According to r²SCAN+U, CaCu3(P2O7)2 [P21/c, #14] has a number of 3d electrons per copper atom in filled states of 9.2, an occupied Cu 3d band center relative to the valence band maximum of -3.13 eV, a number of 3p electrons per phosphorus atom in filled states of 1.1, an occupied P 3p band center relative to the valence band maximum of -5.58 eV, a number of 2p electrons per oxygen atom in filled states of 5.1 and an occupied O 2p band center relative to the valence band maximum of -3.24 eV. At the r2SCAN meta-GGA level, BaLa8Co4 [I4/m] shows a number of 5p electrons per barium atom in filled states of 5.9, an occupied Ba 5p band center relative to the Fermi level of -14.48 eV, a number of 5d electrons per lanthanum atom in filled states of 2.3, an occupied La 5d band center relative to the Fermi level of -1.60 eV, a number of 4f electrons per lanthanum atom in filled states of 0.2 and an occupied La 4f band center relative to the Fermi level of -1.42 eV.